r2SCAN run on Ta5FeRu4 (P4/mmm) finished: Ta 5d contribution to N(E_F) in states per eV per Ta atom = 0.60, Fe 3d contribution to N(E_F) in states per eV per Fe atom = 0.47, Ru 4d contribution to N(E_F) in states per eV per Ru atom = 0.40